First-principles data

| Crystal | Symmetry | Case | Method | Remark | Result |
|---|---|---|---|---|---|
| CsNH2SO3 | No. 14 | (100) surface, top layer O, then Cs | DFT-r2SCAN | - | displacement of surface oxygen atoms away from the middle of the slab 0.09 Å |
| La2Ir4GaSb3 | No. 115 | - | DFT-r2SCAN | metallic, and in good metals electrons carry most of the heat | B/G ratio 2.99; longitudinal elastic wave velocity (vl) 4.25 km s⁻¹; transverse sound velocity 2.05 km s⁻¹; average elastic wave velocity vm 2.30 km s⁻¹; ΘD 248 K; amorphous limit of the lattice thermal conductivity 0.61 W/(m·K) |
| Cs8Au3Br4F | No. 166 | - | r²SCAN+rVV10 | - | average Bader volume of Cs 40.0 Å3; average Bader volume of Au 48.6 Å3; average Bader volume of Br 48.2 Å3; average Bader volume of F 23.5 Å3 |
| BaCaMgSbAs | No. 36 | - | GW (G0W0@r²SCAN) | - | calculated minimum direct band gap 1.78 eV; Z(VBM) 0.76; quasiparticle weight at the conduction band minimum 0.78; calculated SOC-corrected band gap 1.44 eV; calculated minimum direct band gap with spin-orbit coupling 1.72 eV |